First-principles data

CuAu-ordered InGaP2 (space group P-4m2) was studied in r2SCAN, where its powder d_eff equals 48.6 pm/V, its maximum SHG coefficient d for parallel pump and harmonic polarizations equals 66.4 pm/V and its Miller's rule coefficient Δ equals 0.075 pm/V.
Within r2SCAN, monoclinic Ga3CuSc3 (space group No. 12) is found to have an elastic modulus c44 of 69.1 GPa, an elastic modulus c55 of 56.4 GPa, an elastic modulus c66 of 53.7 GPa, an elastic modulus c15 of 1.9 GPa, an elastic modulus c25 of 2.9 GPa and an elastic modulus c35 of 3.9 GPa.
Within r2SCAN+rVV10, HfO2(001) (Pbca)/cubic Tl2PtCl6(100) is found to have an interfacial work of separation of 0.27 J m-2, a shortest interatomic distance across the interface of 2.67 Å and an interfacial dipole shift of 0.61 eV.
tetragonal Ta2ZnN4 (space group No. 141) was studied in HSE06, where its theoretical widest DOS gap near the Fermi level EF equals 1.057 eV and its theoretical energy gap between occupied and unoccupied states equals 1.057 eV.
trigonal Hf4S2Se5Te (space group No. 156) was studied in rev-vdW-DF2, where its mean atomic volume equals 24.6 A^3/atom.
Electrons in benitoite (TiBaSi3O9) was studied in r2SCAN + SOC (remark: The electrons are so heavy that they may hop rather than move in bands, which the calculation assumes), where its Seebeck coefficient (1e+18 cm⁻³ doping, 900 K) equals -871 uV/K, its Seebeck coefficient (1e+19 cm⁻³ doping, 900 K) equals -672 uV/K, its Seebeck coefficient (1e+20 cm⁻³ doping, 900 K) equals -474 uV/K and its Seebeck coefficient (1e+21 cm⁻³ doping, 900 K) equals -273 uV/K.
The 193Ir Mössbauer spectrum of orthorhombic In4CuIrSc2 (space group No. 38) was studied in r2SCAN, where its Ir isomer shift δ (vs. Ir metal) equals -0.14 mm/s.
Within r2SCAN, triclinic MnTl3Sb2S6 (space group No. 2) is found to have a convex hull distance ΔE_hull of 46 meV atom⁻¹, an E_coh per atom of 3.17 eV/atom, a ρ_calc of 6.09 g/cm³ and a formation energy per atom including spin-orbit coupling of -0.444 eV/atom.